crystal, space group, theory, result
rhombohedral Mn₄Co₁₁Ge₅, "R3̄m, no. 166", r2SCAN meta-GGA, mass density 8.87 g/cm³; energy relative to the most stable decomposition products 3 meV atom⁻¹; energy of cohesion 4.42 eV/atom; D(E_F) 0.37 per eV per atom
Sr3AsN, Imma, r2SCAN+rVV10 shifted to the HSE06 gap, calculated absorption edge offset above E_g 0.30 eV; photon energy at which the direct absorption coefficient reaches 10 μm⁻¹ 2.68 eV; optical absorption coefficient for vertical transitions at a wavelength of 589 nm 2.8 per μm; photovoltaic efficiency limit of a 0.5 μm film from direct optical transitions 24.3 %